Computed values

At the PBEsol level, HfTaW2C in P4/mmm shows a bulk modulus of 259 GPa.
According to r²SCAN+U+rVV10, CuFeO(OH)$_{2}$F in No. 1 has a bulk modulus of 128 GPa.